Formula & Space group & Method & Result \\
\hline
tetragonal Cd$_{8}$SeTe$_{7}$ & P-4m2, #115 & Stillinger-Weber (force field) & Voigt–Reuss–Hill shear modulus 20.95 GPa; Young's modulus E in the Hill approximation 54.20 GPa; elastic stiffness constant C$_{11}$ 73.89 GPa; elastic stiffness constant C$_{12}$ 24.71 GPa; elastic stiffness constant C$_{13}$ 32.91 GPa; elastic stiffness constant C$_{33}$ 65.74 GPa \\
cubic InCdF$_{3}$ & Pm-3m, #221 & PET-MAD-S 1.6 (machine-learned potential) & Voigt–Reuss–Hill shear modulus 19.45 GPa; Young's modulus E in the Hill approximation 53.47 GPa; elastic stiffness constant C$_{11}$ 127.8 GPa; elastic stiffness constant C$_{12}$ 42.47 GPa; elastic stiffness constant C$_{44}$ 10.78 GPa; polycrystalline Poisson's ratio ν (Hill average) 0.374 \\
trigonal YAgTe$_{2}$ & P-3m1, #164 & PET-OMat-S+D3(BJ) (machine-learned potential) & Voigt–Reuss–Hill shear modulus 20.79 GPa; Young's modulus E in the Hill approximation 55.46 GPa; elastic stiffness constant C$_{11}$ 83.08 GPa; elastic stiffness constant C$_{12}$ 39.74 GPa; elastic stiffness constant C$_{13}$ 42.01 GPa; elastic stiffness constant C$_{33}$ 86.85 GPa \\
triclinic NaInBi & P1, #1 & PET-OMAD-S (machine-learned potential) & Voigt–Reuss–Hill shear modulus 8.17 GPa; Young's modulus E in the Hill approximation 21.58 GPa; polycrystalline Poisson's ratio ν (Hill average) 0.321; polycrystalline longitudinal elastic wave velocity v$_{l}$ 2.248 km s⁻¹; polycrystalline transverse sound velocity 1.155 km s⁻¹; Θ$_{D}$ (elastic) 122.2 K \\